Computed values

Compound  Space group  System  Method  Result
AgTiF5  Immm  electrons  HSE06 + SOC  S at carrier concentration 1e+18 cm⁻³ and T = 900 K -833 μV/K; S at carrier concentration 1e+19 cm⁻³ and T = 900 K -634 μV/K; S at carrier concentration 1e+20 cm⁻³ and T = 900 K -436 μV/K; S at carrier concentration 1e+21 cm⁻³ and T = 900 K -242 μV/K
cubic perovskite YRh3B  -  (110) surface plane, outermost layer a half-occupied layer of Rh, subsurface YRhB  DFT-r2SCAN  surface energy γ 2.2 J/m^2
TiCoPtZn  F-43m  -  DFT-r2SCAN  per-atom electron population of the occupied Ti(3d) states 3.0; Ti 3d-band center vs. E_F (occupied states) -2.49 eV; per-atom electron population of the occupied Co(3d) states 7.9; Co 3d-band center vs. E_F (occupied states) -2.21 eV; per-atom electron population of the occupied Pt(5d) states 9.0; Pt 5d-band center vs. E_F (occupied states) -4.23 eV
HoH2I  R-3m  (0001) surface  r²SCAN+rVV10  surface energy γ 0.1 J/m^2
BaHfCl6  C2/c  -  r²SCAN+rVV10  VB1–VB2 splitting 0.00 eV
hexagonal Ho (0001) on top of orthorhombic Sr3As4 (010)  -  -  r²SCAN+rVV10  shortest interatomic distance across the interface 2.72 Å; interface dipole 0.176 eV
VMoPt2  P4/mmm  -  r²SCAN + SOC  MAE/V -2.87 MJ/m³; E_MCA -0.53 meV per magnetic atom; spin-only saturation magnetization μ₀M_s 0.08 T
ε-NbN  P63/mmc  (10-12) surface plane  DFT-r2SCAN  surface energy γ 1.7 J/m^2